1. In$_{5}$Al$_{2}$P$_{7}$ (space group Cm), $\mathrm{Hg_{Al}}$ (site 1 of 2), substituted fraction x = 1/6: PW91 (remark: doubtful: it includes the strain energy of another functional's geometry) substitution energy 1.8 eV